DFT results

NiPtAl5 (R3m) was studied in DFT-PBEsol, where its volume of the conventional unit cell (hexagonal axes, Z = 3) equals 308.4 Å³.
Within r²SCAN+rVV10, LiPb4MnTa5S11 (R3m) is found to have a unit cell volume (hexagonal axes) of 1339 Å³ and a number of formula units Z of 3.
C₅MoNb₄ (I4/m) was studied in DFT-r2SCAN, where its conventional cell volume (Z = 2) equals 221.4 Å³.
AlLaNi₄ (P6̄m2) was studied in DFT-r2SCAN, where its volume of the conventional unit cell (6 atoms) equals 88.38 Å³ and its volume per atom equals 14.73 Å³.
Within HISS, AlCFe₂La₂Si (Cm) is found to have a cell volume V of 252.0 Å³, a number of atoms in the cell of 14 and a volume per atom of 18.00 Å³.
Li₂NbO₈Ti₃ (P4₃32) was studied in DFT-r2SCAN, where its unit-cell volume equals 607.3 Å³ and its number of atoms in the cell equals 56.
Within DFT (LDA), CuGaHfPd (F4̄3m) is found to have a unit cell volume (Z = 4) of 235.0 Å³.
Within DFT-r2SCAN, H₁₁P₃Si₆ (P1) is found to have a unit cell volume (Z = 1) of 355.6 Å³.
Within DFT (LDA), 4H-ZnS (P63mc) is found to have a cell volume V (Z = 4) of 149.3 Å³.
BaMg₂O₈V₂ (R3̄) was studied in PBE+U, where its unit cell volume (hexagonal axes) equals 523.0 Å³ and its number of formula units Z equals 3.
YScPt2 (P63/mmc) was studied in DFT-r2SCAN, where its cell volume (8 atoms) equals 162.5 Å³.
Within r²SCAN+U, CuMn2F6 (Cmc21) is found to have a unit-cell volume (36 atoms) of 413.3 Å³.
Within DFT-r2SCAN, B₂FeRh₅Ti₂ (P4/mbm) is found to have a cell volume V (20 atoms) of 250.8 Å³ and a volume per atom of 12.54 Å³.
KO₁₂Pb₅Sc (C2/m) was studied in DFT-r2SCAN, where its volume of the unit cell equals 1218 Å³, its number of formula units Z equals 4 and its volume per atom equals 16.03 Å³.
Within PET-MAD-S 1.6 (machine-learned potential), AsCa₂Cl (P3m1) is found to have a conventional cell volume (4 atoms) of 119.7 Å³ and a volume per atom of 29.94 Å³.
Within SevenNet-0 (machine-learned potential), CdO₂Sn (P2₁/m) is found to have a cell volume V of 138.6 Å³ and a number of atoms in the cell of 8.
cubic K2TeCl6 (Fm-3m) was studied in r²SCAN+rVV10, where its volume of the conventional unit cell (Z = 4) equals 1010 Å³.
CsPZn (P6̄m2) was studied in r²SCAN+D3(BJ), where its volume of the conventional unit cell equals 83.03 Å³, its number of atoms in the cell equals 3 and its volume per atom equals 27.68 Å³.
Al₃Ni₄Ta (R3̄m) was studied in DFT-r2SCAN, where its unit cell volume (hexagonal axes) equals 301.2 Å³ and its number of atoms in the cell equals 24.
Within DFT-PBE, zinc-blende InAs (F-43m) is found to have a cell volume (Z = 4) of 237.1 Å³.
AlMnNiRu (F4̄3m) was studied in PET-OMat-S (machine-learned potential), where its unit cell volume equals 206.1 Å³, its number of formula units Z equals 4 and its volume per atom equals 12.88 Å³.
Within DFT-r2SCAN, GeHoSn (Cmcm) is found to have a volume of the conventional unit cell (12 atoms) of 279.7 Å³.
Within DFT-r2SCAN, Al₅HLi₂ (R3̄m) is found to have a conventional cell volume (hexagonal axes) of 339.1 Å³ and a number of atoms in the cell of 24.
Within DFT-PBEsol, CsCl-type AuLi (Pm3̄m) is found to have a cell volume V of 28.91 Å³ and a number of atoms in the cell of 2.